Computed values

Compound  Space group  Theory  Cell volume [Å³]  Number of atoms in the cell
La2Au2AlInGa4  Pmm2  r2SCAN  213.3  10